| Crystal | Symmetry | Functional | Result |
|---|---|---|---|
| orthorhombic MnRu3Ga2 | Cmmm | r²SCAN | energy above the ground-state hull 20 meV per atom; cohesive energy per atom 4.95 eV/atom; N(EF) 0.46 per eV per atom; Sommerfeld constant without mass enhancement 6.54 mJ/(mol K²); ρ 10.26 g/cm^3 |
| tetragonal NaIrAs | P4/nmm | r²SCAN | energy above the ground-state hull 20 meV per atom; cohesive energy per atom 4.12 eV/atom; N(EF) 0.64 per eV per atom; Sommerfeld constant without mass enhancement 4.53 mJ/(mol K²); ρ 8.41 g/cm^3; formation energy E_f calculated with spin–orbit coupling (SOC) -0.417 eV/atom |
| tetragonal BaLaCrO4 | I4mm | r²SCAN+U | 50 K vibrational entropy 12.6 J/(mol K); 100 K vibrational entropy 44.8 J/(mol K); 200 K vibrational entropy 111.3 J/(mol K); 298 K vibrational entropy 164.5 J/(mol K); 600 K vibrational entropy 273.7 J/(mol K); 1000 K vibrational entropy 360.5 J/(mol K) |
| hexagonal Pr3Ni13B2 | P6/mmm | r²SCAN | energy above the ground-state hull 3 meV per atom; N(EF) 0.52 per eV per atom; Sommerfeld constant without mass enhancement 22.1 mJ/(mol K²); ρ 8.48 g/cm^3; total magnetic moment without the 4f contribution 0.00 μB per formula unit |
| hexagonal La3Ge5 | P-62c | r²SCAN | energy above the ground-state hull 0.0 meV per atom; cohesive energy per atom 4.75 eV/atom; N(EF) 0.25 per eV per atom; Sommerfeld constant without mass enhancement 4.64 mJ/(mol K²); ρ 6.51 g/cm^3 |
| cubic BaNbS3 | Pm-3m | r²SCAN | energy above the ground-state hull 59 meV per atom; cohesive energy per atom 5.17 eV/atom; N(EF) 0.28 per eV per atom; Sommerfeld constant without mass enhancement 3.30 mJ/(mol K²); ρ 4.67 g/cm^3 |
| tetragonal NbZrGe2As2 | P4mm | PBEsol+DMFT | Sommerfeld coefficient γ 3.786 mJ/(mol K²) |
| monoclinic Hf2Nb2C3 | C2/m | PBEsol+DMFT | Sommerfeld coefficient γ 5.299 mJ/(mol K²) |